## Fe$_{2}$O$_{18}$Se$_{6}$Sr$_{3}$ in No. 167
r2SCAN+U results
isochoric heat capacity (50 K): 119 J/(mol K)
isochoric heat capacity (100 K): 278 J/(mol K)
isochoric heat capacity (200 K): 461 J/(mol K)
isochoric heat capacity (298 K): 557 J/(mol K)
isochoric heat capacity (600 K): 667 J/(mol K)
isochoric heat capacity (1000 K): 702 J/(mol K)

## Y6Pt13Al4 in Im-3m
r2SCAN results
isochoric heat capacity (50 K): 218 J/(mol K)
isochoric heat capacity (100 K): 402 J/(mol K)
isochoric heat capacity (200 K): 513 J/(mol K)
isochoric heat capacity (298 K): 545 J/(mol K)
isochoric heat capacity (600 K): 566 J/(mol K)
isochoric heat capacity (1000 K): 570 J/(mol K)

## Al$_{2}$Ba$_{3}$Ge$_{2}$ in No. 71
r2SCAN results
isochoric heat capacity (50 K): 81.2 J/(mol K)
isochoric heat capacity (100 K): 130.2 J/(mol K)
isochoric heat capacity (200 K): 158.9 J/(mol K)
isochoric heat capacity (298 K): 167.3 J/(mol K)
isochoric heat capacity (600 K): 172.9 J/(mol K)
isochoric heat capacity (1000 K): 173.6 J/(mol K)

## Ag$_{2}$F$_{5}$ in No. 12
r2SCAN results
isochoric heat capacity (50 K): 43.4 J/(mol K)
isochoric heat capacity (100 K): 87.5 J/(mol K)
isochoric heat capacity (200 K): 133.0 J/(mol K)
isochoric heat capacity (298 K): 151.2 J/(mol K)
isochoric heat capacity (600 K): 168.0 J/(mol K)
isochoric heat capacity (1000 K): 172.2 J/(mol K)

## Cu$_{2}$HgS$_{2}$SnTe$_{2}$ in No. 5
r2SCAN+rVV10 results
isochoric heat capacity (50 K): 83.2 J/(mol K)
isochoric heat capacity (100 K): 139.2 J/(mol K)
isochoric heat capacity (200 K): 178.4 J/(mol K)
isochoric heat capacity (298 K): 189.6 J/(mol K)
isochoric heat capacity (600 K): 196.8 J/(mol K)
isochoric heat capacity (1000 K): 198.4 J/(mol K)

## AuNi$_{2}$Sn$_{4}$ in No. 166
r2SCAN results
isochoric heat capacity (50 K): 70.7 J/(mol K)
isochoric heat capacity (100 K): 130.2 J/(mol K)
isochoric heat capacity (200 K): 161.0 J/(mol K)
isochoric heat capacity (298 K): 168.0 J/(mol K)
isochoric heat capacity (600 K): 172.9 J/(mol K)
isochoric heat capacity (1000 K): 174.3 J/(mol K)

## O$_{5}$PbTi$_{2}$ in No. 59
r2SCAN results
isochoric heat capacity (50 K): 32.8 J/(mol K)
isochoric heat capacity (100 K): 71.2 J/(mol K)
isochoric heat capacity (200 K): 124.8 J/(mol K)
isochoric heat capacity (298 K): 153.6 J/(mol K)
isochoric heat capacity (600 K): 184.8 J/(mol K)
isochoric heat capacity (1000 K): 193.6 J/(mol K)

## Ba3MnRu2O9 in P-3m1
r2SCAN+U results
isochoric heat capacity (50 K): 58 J/(mol K)
isochoric heat capacity (100 K): 150 J/(mol K)
isochoric heat capacity (200 K): 260 J/(mol K)
isochoric heat capacity (298 K): 309 J/(mol K)
isochoric heat capacity (600 K): 354 J/(mol K)
isochoric heat capacity (1000 K): 368 J/(mol K)